{"formula": "NbTe3", "sg": "P21/m", "xc": "r²SCAN+rVV10", "layer spacing in the crystal [Å]": 9.98, "shortest contact between layers [Å]": 4.05}
{"formula": "NpCdCl6", "sg": "C2/m", "xc": "r²SCAN+rVV10", "layer spacing in the crystal [Å]": 5.49, "shortest contact between layers [Å]": 3.69}